Computed values

Task: estimate the r2SCAN+D3(BJ) result for Na2PdI6 (R-3).
Answer: unit-cell volume (hexagonal axes) 932.8 Å³, number of atoms in the cell 27 and volume per atom 34.55 Å³

Q: What does r²SCAN give for GaAl2Sb3 (C222)?
A: The conventional cell volume is 704.4 Å³ and the number of atoms in the cell is 24.